* IrSn (P-3m1), Fe substituting for Sn, 1 in 18: r²SCAN lattice constant a 3.970 Å, lattice constant c 5.634 Å, mean distance from the doped site to its 6 nearest neighbours 2.588 Å, change in volume per atom -0.943 %
* C6H14Cl2N2O2Zn (P-1): rVV10 lattice constant a 6.998 Å, lattice constant b 8.591 Å, lattice constant c 10.57 Å, density 1.666 g/cm³, mean distance to the nearest neighbour 1.231 Å, shortest distance from Zn to its first shell of neighbours 2.069 Å